Calculated properties

L12 MgPt3 | PBEsol with spin–orbit coupling | highest phonon energy 36 meV
tetragonal BaO2 [I4/mmm], electrons | PBEsol on HSE06 bands | highest phonon energy 110 meV
TmZn12 [I4/mmm, tetragonal] | DFT-r2SCAN | highest phonon energy 36 meV
ZrMoP [P-62m] | DFT-r2SCAN | highest phonon energy 54 meV
TaW7 [P4/mmm, tetragonal] | DFT-r2SCAN | highest phonon energy 28 meV
RhPtSb2 [P-3m1] | DFT-r2SCAN | highest phonon energy 28 meV
BaZnIn2Sn [I4mm, tetragonal] | DFT-r2SCAN | highest phonon energy 22 meV